compound; space group; case; method; upper cut-off frequency enclosing 50% of the integrated spectral thermal conductivity κ(ω) [1/cm]; upper cut-off frequency enclosing 90% of the integrated spectral thermal conductivity κ(ω) [1/cm]
cubic iron germanide; -; calculated at 600 K; DFT-r2SCAN; 70; 148
magnesium manganite; Imma; calculated at 300 K; r2SCAN+U; 87; 243
Mg2Al2Te2S3; P-3m1; calculated at 300 K; r2SCAN+rVV10; 66; 126
BaCa2Te3; P-3m1; at 300 K; r2SCAN+rVV10; 49; 90
Bi2MgSe4; R-3m; calculated at 300 K; r2SCAN+rVV10; 33; 95
Ba2Ti4O9F2; C2/m; calculated at 300 K; DFT-r2SCAN; 60; 311
Sr2Al6O11; Pnnm; calculated at 600 K; DFT-r2SCAN; 111; 545
BaCaFeF7; P2/c; at 300 K; r2SCAN+U; 45; 268
NaCuPO4; P212121; calculated at 300 K; DFT-r2SCAN; 56; 178
Ba3Te2S; P-3m1; calculated at 300 K; r2SCAN+rVV10; 46; 82
Zn2ScSbO6; R3; at 600 K; DFT-r2SCAN; 61; 267
beta-zirconium molybdate; -; calculated at 600 K; DFT-r2SCAN; 89; 678
ordered Mg0.2Zn0.8Te; P3m1; calculated at 300 K; r2SCAN+rVV10; 33; 74